{"formula": "Na2BiSbS4", "sg": "P-1", "xc": "r²SCAN", "conventional cell volume (16 atoms) [Å³]": 381.6, "volume per atom [Å³]": 23.85}
{"formula": "trigonal InGaBAs3", "sg": "P3m1", "xc": "PBE", "conventional cell volume [Å³]": 133.3, "number of atoms in the cell": 6, "volume per atom [Å³]": 22.22}
{"formula": "YNi5Ge3", "sg": "Pnma", "xc": "r²SCAN", "conventional cell volume (36 atoms) [Å³]": 492.5}
{"formula": "monoclinic intermetallic Zr8Ir5RhNi2", "sg": "Cm", "xc": "r²SCAN", "conventional cell volume (32 atoms) [Å³]": 575.1, "volume per atom [Å³]": 17.97}
{"formula": "tetragonal intermetallic CrFe2Co", "sg": "I-4m2", "xc": "PBEsol", "remark": "doubtful", "conventional cell volume [Å³]": 81.95, "number of atoms in the cell": 8}
{"formula": "Ca6Pd2SbAu3", "sg": "Immm", "xc": "r²SCAN", "conventional cell volume (Z = 2) [Å³]": 570.2}
{"formula": "tetragonal HfTiFe2Sb2 (hafnium titanium iron antimonide)", "sg": "P-4m2", "xc": "r²SCAN", "conventional cell volume [Å³]": 111.8, "number of formula units Z": 1, "volume per atom [Å³]": 18.64}
{"formula": "trigonal Ge2Sn3S4Se6", "sg": "P3m1", "xc": "BEEF-vdW", "conventional cell volume [Å³]": 396.6, "number of atoms in the cell": 15}